Calculated properties

crystal, symmetry, theory, ΔEf [eV per atom]
calcium tin oxide (Ca6SnO8), Fm-3m, r2SCAN meta-GGA, -2.98
La5AlSi2O13, Pm, r2SCAN meta-GGA, -3.60